- Zn$_{4}$CdTe$_{5}$ [P3m1]: r2SCAN+rVV10 bulk modulus B 49 GPa
- AlZr$_{3}$C [Pm$\bar{3}$m]: r²SCAN bulk modulus B 142 GPa
- Pt$_{4}$Rh$_{4}$V [I4/mmm]: GGA-PBEsol bulk modulus B 288 GPa
- α-BeH$_{2}$ [Ibam]: r²SCAN bulk modulus B 27 GPa
- Zn$_{3}$AuRh$_{2}$Y$_{3}$ [P$\bar{6}$2m]: r²SCAN bulk modulus B 101 GPa
- Zr2GeSiSe2 [P-4m2]: r²SCAN bulk modulus B 106 GPa
- WNa$_{2}$O$_{2}$F$_{4}$ [Pbcn]: r²SCAN bulk modulus B 41 GPa
- Ba4Ag3Te [Pm]: r²SCAN bulk modulus B 24 GPa
- BaSrAl4 [Imm2]: r²SCAN bulk modulus B 42 GPa
- In$_{4}$P$_{3}$As [P3m1]: GGA-PBEsol bulk modulus B 64 GPa
- MgAg3Au4 [I4/mmm]: r²SCAN bulk modulus B 120 GPa
- AuZr$_{4}$C$_{2}$Sb [P$\bar{6}$m2]: r²SCAN bulk modulus B 147 GPa
- PaOICl [R3m]: r2SCAN+rVV10 bulk modulus B 47 GPa
- TiB$_{12}$ [Fm$\bar{3}$m], cell parameters taken from HfB$_{12}$: GGA-PBEsol bulk modulus B 220 GPa
- ZnIrMgSr [R3m]: r²SCAN bulk modulus B 57 GPa
- VCaSi$_{2}$O$_{6}$ [C2/c]: r2SCAN+U bulk modulus B 117 GPa
- ScFe6Ga6 [Immm]: r²SCAN bulk modulus B 134 GPa
- Ga$_{4}$In$_{2}$Ca$_{3}$ [P3m1]: r²SCAN bulk modulus B 51 GPa
- AlZrIr$_{2}$ [I4/mmm]: r²SCAN bulk modulus B 227 GPa
- AgIn3Sn2S8 [R3m]: r²SCAN bulk modulus B 56 GPa
- ZnHg$_{2}$CdTe$_{4}$ [Amm2]: Stillinger-Weber (force field) bulk modulus B 45 GPa
- BaSeBr [Immm]: SevenNet-0 (machine-learned potential) bulk modulus B 22 GPa
- AgPdO2 [C2/m]: r²SCAN bulk modulus B 81 GPa
- GaZnPS [R3m]: r²SCAN bulk modulus B 82 GPa
- Cu$_{5}$Pd$_{6}$Ge [Cmmm]: r²SCAN bulk modulus B 174 GPa
- Mn2TiSe3 [Pm]: r2SCAN+rVV10 bulk modulus B 42 GPa
- Na2Sc4S5 [P-3m1]: r2SCAN+rVV10 bulk modulus B 49 GPa
- Sr5Si2N6 [C2/m]: r²SCAN bulk modulus B 86 GPa
- Al$_{4}$CdSb$_{4}$S [R3m]: r2SCAN+rVV10 bulk modulus B 57 GPa
- CdMg$_{2}$S$_{3}$ [Fdd2]: r²SCAN bulk modulus B 60 GPa
- Sn$_{6}$Nb$_{6}$La [P6/mmm]: r²SCAN bulk modulus B 125 GPa
- Hg$_{3}$Sr [P6$_{3}$/mmc]: r²SCAN bulk modulus B 37 GPa